DFT results

Compound & Symmetry & Case & Theory & Remark & Result & lab value \\
\hline
MnGe$_2$Se$_4$ & R$\bar{3}$m, #166 & - & r2SCAN+rVV10 & - & E$_{hull}$ 32 meV/atom; cohesive energy E$_c$ 3.63 eV atom⁻¹; density of states at the Fermi level 0.26 per eV per atom; bare Sommerfeld coefficient 4.20 mJ/(mol K²); density 5.62 g cm⁻³ & - \\
Ca$_3$ScAl$_8$ & R3m, #160 & - & DFT-r2SCAN & - & E$_{hull}$ 27 meV/atom; cohesive energy E$_c$ 3.63 eV atom⁻¹; density of states at the Fermi level 0.43 per eV per atom; bare Sommerfeld coefficient 12.1 mJ/(mol K²); density 2.60 g cm⁻³ & - \\
Heusler GdPd$_2$In(110) slab & - & 4.8 Å thick film & PBEsol+DMFT & - & electronic specific-heat coefficient γ 3.020 mJ/(mol K²) & - \\
Mg2Cu & Fddd & - & DFT-r2SCAN & - & E$_{hull}$ 0.0 meV/atom; cohesive energy E$_c$ 2.53 eV atom⁻¹; density of states at the Fermi level 0.28 per eV per atom; bare Sommerfeld coefficient 1.98 mJ/(mol K²); density 3.50 g cm⁻³ & - \\
AgNi7 & P4/mmm & on the lattice of AgCu7 & PBEsol+DMFT & - & electronic specific-heat coefficient γ 224.88 mJ/(mol K²) & - \\
La$_2$Pd$_4$PtGe$_3$ & P$\bar{4}$m2, #115 & - & DFT-r2SCAN & - & E$_{hull}$ 91 meV/atom; cohesive energy E$_c$ 4.99 eV atom⁻¹; density of states at the Fermi level 0.55 per eV per atom; bare Sommerfeld coefficient 13.0 mJ/(mol K²); density 9.48 g cm⁻³; SOC-corrected formation energy -0.820 eV atom⁻¹ & - \\
Sc$_5$Al$_2$Sn & I4/mcm, #140 & - & DFT-r2SCAN & - & E$_{hull}$ 30 meV/atom; cohesive energy E$_c$ 4.31 eV atom⁻¹; density of states at the Fermi level 0.62 per eV per atom; bare Sommerfeld coefficient 11.60 mJ/(mol K²); density 3.75 g cm⁻³; SOC-corrected formation energy -0.489 eV atom⁻¹ & - \\
a-Si–Al–Zr–B–O–N (24.1 at.% Si, 5.9 at.% Al, 5.1 at.% Zr, 4.4 at.% B, 33.2 at.% O and 27.2 at.% N) & - & - & r2SCAN+rVV10 & a learned potential made the glass & phonon contribution to the entropy at room temperature 1.53 k_B per atom; zero-point energy 103 meV/atom & - \\
AgNiF$_3$ & Cmcm, #63 & - & r2SCAN+U & - & phonon entropy S$_{ph}$(50 K) 14.5 J/(mol K); phonon entropy S$_{ph}$(100 K) 44.0 J/(mol K); phonon entropy S$_{ph}$(200 K) 99.0 J/(mol K); phonon entropy S$_{ph}$(298 K) 140.5 J/(mol K); phonon entropy S$_{ph}$(600 K) 222.0 J/(mol K); phonon entropy S$_{ph}$(1000 K) 284.0 J/(mol K) & - \\
Li$_3$Np$_2$ZrS$_6$ & C2/m, #12 & - & DFT-r2SCAN & - & E$_{hull}$ 49 meV/atom; cohesive energy E$_c$ 4.90 eV atom⁻¹; density of states at the Fermi level 0.27 per eV per atom; bare Sommerfeld coefficient 7.8 mJ/(mol K²); density 5.30 g cm⁻³; SOC-corrected formation energy -1.799 eV atom⁻¹ & - \\
Li$_4$ZnGa$_2$ & R$\bar{3}$m, #166 & - & r2SCAN, harmonic & - & r2SCAN ratio of the top to the bottom of the first phonon gap (1 if gapless) 1.06; zero-point energy (r2SCAN) 43.7 meV/atom; harmonic vibrational entropy at 298 K from r2SCAN 192.5 J/(mol K) & - \\
CsCl-type yttrium antimonide (YSb) & Pm$\bar{3}$m, #221 & - & r2SCAN+rVV10 & - & E$_{hull}$ 438 meV/atom; cohesive energy E$_c$ 4.54 eV atom⁻¹; density of states at the Fermi level 0.52 per eV per atom; bare Sommerfeld coefficient 2.46 mJ/(mol K²); density 6.45 g cm⁻³; SOC-corrected formation energy -0.971 eV atom⁻¹ & YSb (Fm-3m): cohesive energy = 911 kJ/mol (heats of formation), density = 5.97 g/cm³ (298 K); YSb (NaCl type, Fm-3m): formation enthalpy = -53 kcal/mol \\
BaGd2ZnO5 & Pnma & - & DFT-r2SCAN & - & phonon entropy S$_{ph}$(50 K) 20.7 J/(mol K); phonon entropy S$_{ph}$(100 K) 68.4 J/(mol K); phonon entropy S$_{ph}$(200 K) 160.2 J/(mol K); phonon entropy S$_{ph}$(298 K) 232.2 J/(mol K); phonon entropy S$_{ph}$(600 K) 375.3 J/(mol K); phonon entropy S$_{ph}$(1000 K) 486.9 J/(mol K) & - \\
V$_2$Ru$_3$Zn & P4/mmm, #123 & uniaxially strained by -2.4% along [001] & PBEsol+DMFT & - & electronic specific-heat coefficient γ 11.832 mJ/(mol K²) & - \\
YbUTe$_4$ & Imm2, #44 & - & r2SCAN+rVV10 & - & E$_{hull}$ 28 meV/atom; cohesive energy E$_c$ 4.20 eV atom⁻¹; density of states at the Fermi level 0.88 per eV per atom; bare Sommerfeld coefficient 12.48 mJ/(mol K²); density 8.39 g cm⁻³; SOC-corrected formation energy -1.159 eV atom⁻¹ & - \\
MgZr$_3$As$_4$ & Cmmm, #65 & - & DFT-r2SCAN & - & E$_{hull}$ 33 meV/atom; cohesive energy E$_c$ 4.92 eV atom⁻¹; density of states at the Fermi level 0.40 per eV per atom; bare Sommerfeld coefficient 7.60 mJ/(mol K²); density 6.07 g cm⁻³ & - \\